crystal & space group & method & result & lab value \\
\hline
LaPtAl & I41md & r2SCAN & mass density 8.43 g/cm^3; crystal binding energy relative to isolated atoms 5.45 eV atom⁻¹; N(E$_F$) 0.682 per eV per atom & - \\
Cd(OH)$_2$ & Imm2, #44 & r2SCAN+D4 & mass density 4.84 g/cm^3 & Cd(OH)2 (C6, P-3m1): density = 4.81 g/cm³ \\
HfTiNb$_2$Ge & I$\bar{4}$m2, #119 & r2SCAN & mass density 8.97 g/cm^3; formation energy with respect to competing phases 61 meV atom⁻¹; crystal binding energy relative to isolated atoms 5.95 eV atom⁻¹; N(E$_F$) 0.77 per eV per atom & - \\
K2CeAg2S4 & C2/m & r2SCAN+rVV10 & mass density 4.32 g/cm^3; formation energy with respect to competing phases -16 meV atom⁻¹; crystal binding energy relative to isolated atoms 4.06 eV atom⁻¹ & - \\